First-principles data

Crystal & Symmetry & Method & Enthalpy of formation [eV/atom] \\
\hline
Ga2HgS2Se2 & No. 5 & optB86b-vdW & -0.56 \\
SbAs3O4F4 & No. 1 & SevenNet-l3i5+D3(BJ) (machine-learned potential) & -1.68 \\
La2Te5 & No. 63 & r2SCAN+rVV10 & -1.42 \\
Ga2AuAgBa & No. 44 & PBEsol & -0.46 \\
VNb4MgO12 & No. 1 & r2SCAN+U & -2.88 \\
NaKPo & No. 129 & PBEsol & -0.84 \\
EuSe2 & No. 140 & PBEsol & -1.41 \\
NpNi2Ge2 & I4/mmm & r²SCAN & -0.55 \\